First-principles data

At the r²SCAN level, CaPPt₃ in P4/nmm, No. 129 shows a unit cell volume (Z = 2) of 176.0 Å³. At the r²SCAN level, BaHfSe3 in R-3c shows a unit-cell volume (hexagonal axes) of 844.2 Å³, a number of atoms in the cell of 30 and a volume per atom of 28.14 Å³. At the r2SCANh level, Y3ScP4 in R-3m shows a unit-cell volume (hexagonal axes, 24 atoms) of 524.2 Å³. At the r2SCAN+U level, CrF₆Zr in I4/mmm, No. 139 shows a unit cell volume of 279.2 Å³, a number of formula units Z of 2 and a volume per atom of 17.45 Å³. At the r²SCAN level, hexagonal close-packed Tc shows a cell volume V of 28.44 Å³ and a number of atoms in the cell of 2. At the r²SCAN level, Mg₂MoO₅ in Cmcm, No. 63 shows a cell volume of 377.7 Å³ and a number of atoms in the cell of 32. According to PET-OMat-S (machine-learned potential), Al₄Zr₃ in Immm, No. 71 has a unit cell volume (Z = 2) of 267.6 Å³ and a volume per atom of 19.11 Å³. According to GGA-PBE, Co₂Cu in I4/mmm, No. 139 has a unit cell volume (6 atoms) of 67.72 Å³ and a volume per atom of 11.29 Å³. At the r²SCAN level, Eu₂H₈Th in Immm, No. 71 shows a cell volume V of 249.0 Å³ and a number of atoms in the cell of 22. At the r²SCAN level, GeSb₂Se₂Te₂ in R3̄m, No. 166 shows a conventional cell volume (hexagonal axes, Z = 3) of 563.7 Å³. At the r²SCAN level, Na3Al(PO4)2 in C2/m shows a conventional cell volume (28 atoms) of 301.6 Å³ and a volume per atom of 10.77 Å³. At the r²SCAN level, YNi4Sn in F-43m shows a conventional cell volume of 342.5 Å³ and a number of formula units Z of 4. At the PET-OMAD-S (machine-learned potential) level, Au2Ga2S3Se in C2 shows a unit cell volume (16 atoms) of 341.1 Å³. According to MS0, CN₃Si₄ in Cmmm, No. 65 has a cell volume (16 atoms) of 145.3 Å³. At the r²SCAN level, wurtzite BrLi shows a volume of the unit cell (Z = 2) of 100.1 Å³. At the rev-vdW-DF2 level, Cl₂Pd₃S₄ in P1̄, No. 2 shows a conventional cell volume (9 atoms) of 183.2 Å³.